Calculated properties

Compound  Symmetry  System  Theory  Remark  Result
PtLa6P2S3  C2/m, No. 12  -  r2SCAN+rVV10  -  density of electronic states at εF 0.56 per eV per atom
AlB2P3  Imm2  -  r²SCAN  -  theoretical band gap 0.74 eV
LaCu3  Pnma  -  r²SCAN  -  interband imaginary permittivity ε″ at 0.5 eV 67; interband imaginary permittivity ε″ at 0.75 eV 57; interband imaginary permittivity ε″ at 1 eV 48; interband imaginary permittivity ε″ at 1.25 eV 31; interband imaginary permittivity ε″ at 1.5 eV 32; interband imaginary permittivity ε″ at 2 eV 20
Al4Be17Co3  P-43m, No. 215  -  r²SCAN  -  average volume per atom 8.9 Å^3/atom
Mo2CrBa2KO9  P-3m1, No. 164  double counting: following, bands: r2scan, kelvin: 600  r2SCAN+DMFT at 600 K  with mostly assumed scattering  DMFT power factor in the paramagnetic state at 600 K 7.7 μW/(cm K²); electronic contribution to the thermal conductivity of the paramagnetic phase at 600 K (DMFT) 5.3 W m⁻¹ K⁻¹
SnAu2BaS4  C2221, No. 20  -  HSE06  -  theoretical band gap 1.48 eV
CdAg2GeS4  Pna21, No. 33  300 K  r²SCAN  -  lattice thermal conductivity along the a axis within a single 100 nm grain 0.36 W m⁻¹ K⁻¹; single-grain lattice thermal conductivity κl (b axis, 100 nm grain) 0.40 W m⁻¹ K⁻¹; grain-interior phonon thermal conductivity parallel to c at 100 nm grain size 0.41 W m⁻¹ K⁻¹
CdCu2Br4  I-42m, No. 121  -  AFQMC on cohesion (with the RPA's size correction)  -  E_coh (AFQMC) 2.71 eV atom⁻¹; correlation share of E_coh 40.2 %
Ti4CrSe8  R-3m, No. 166  -  r²SCAN  -  local magnetic moment on Cr 3.60 Bohr magnetons
TaMo3  Immm  +1.5% shear strain between [010] and [001]  r²SCAN  -  minimum optical phonon frequency ω_min at the Γ point (imaginary modes negative) 164.5 cm-1
amorphous Ge44Se35As21  -  -  r2SCAN+rVV10  a learned potential made the glass; this method failed its lab check; its conductivities tend to be low  κAF(300 K) 0.211 W m⁻¹ K⁻¹; 300 K thermal diffusivity 0.140 mm²/s
Cu4Hf2ScSi4  Immm, No. 71  -  r²SCAN  -  theoretical band gap including spin-orbit coupling 0.00 eV